CdTl₂Sb in P4/nmm, no. 129 / r2SCAN meta-GGA / unit-cell volume: 232.0 Å³ / number of atoms in the cell: 8